Calculated properties

## RbNiRhCl6 (P312)
HSE06 results
largest magnitude of the magnetisation integrated over one Ni-centred atomic sphere: 1.69 μB

## Nb5Ir4Ga (P4/mmm)
r²SCAN results
ρλ along the worst axis: 13.6 ×10⁻¹⁶ Ω m²